CoO6Sr2W [Fm-3m, #225] / vdW-DF-cx (remark: another spin order may be lower) / total spin moment per formula unit: 3.0 μB
MnFe2Al3 [P4/mmm] / DFT-HSE06 (remark: doubtful: the cells may be in different spin or electronic states, so their differences needn't come from the stated change) / net moment: 3.95 μB/formula unit
PuNiC2 [Amm2] / vdW-DF-cx+SOC (remark: other calculations of this phase find no net moment) / magnetic moment: 4.71 μB per formula unit
C2Cd2Co3Fe3 [P4mm, #99] / WC (remark: another spin order may be lower) / total spin moment: 5.40 μB/formula unit
Ir3ScSi7 [R-3c, #167] / DFT-r2SCAN / total spin moment: 0.00 μB/formula unit
MgO3Sn [Ibca, #73] / DFT-HSE06 / M_tot per f.u.: 0.00 μ_B
Fe4Pt5 [I4/mmm, #139] / DFT-HSE06 / magnetic moment per formula unit: 16.06 μB
ReScW3 [R3m, #160] / DFT-r2SCAN / net magnetisation: 0.00 μB per formula unit
CuLiSe [I4/mmm, #139] / r²SCANh / net magnetisation: 0.00 μB per formula unit
CoCu2Pt6W3 [Cmmm, #65] / DFT-r2SCAN (remark: another spin order may be lower) / net magnetic moment: 2.46 μB/formula unit
CaGa4Ir4La [P4/mmm, #123] / DFT-r2SCAN / magnetic moment: 0.00 μB/formula unit
CrLaO6RaTi [F-43m, #216] / r²SCAN+U / total magnetic moment: 0.00 μB per formula unit
PtNiCu2 [P4mm] / r²SCAN-L (remark: doubtful) / net magnetisation: 0.45 μB per formula unit
Os3Ta2V [P6_3/mmc, #194] / DFT-r2SCAN / total magnetic moment: 0.00 μB per formula unit
Ni2SiTa [I4/mmm, #139] / DFT-r2SCAN / net magnetisation: 0.00 μB per formula unit
Hf7O16Zr [P1, #1] / DFT-r2SCAN / magnetic moment: 0.00 μB per formula unit
NbRuSi2 [Pnma, #62] / DFT-r2SCAN (remark: the magnetic order is undecided) / total spin moment: 0.00 μB/formula unit
F2Fe2O4V [P4_2/mnm, #136] / r²SCAN+U / magnetic moment: 0.00 μB/formula unit
O6VY3 [Ia-3, #206] / r²SCAN+U (remark: the magnetic order is undecided) / total spin moment: 2.0 μB/formula unit
Cu2S4SbTl [C222, #21] / DFT-HSE06 / magnetic moment per formula unit: 0.00 μB
IrK2O6Pa [Fm-3m, #225] / DFT-r2SCAN / magnetic moment per formula unit: 0.00 μB
CaGeNa2O4 [I-4, #82] / DFT-HSE06 / net moment: 0.00 μB/formula unit
AgNi4S8 [F-43m, #216] / DFT-r2SCAN / magnetic moment per formula unit: 0.70 μB
CoNi6Sb [P4/mmm, #123] / SOGGA11 (remark: other calculations of this phase find no net moment) / magnetic moment per formula unit: 3.97 μB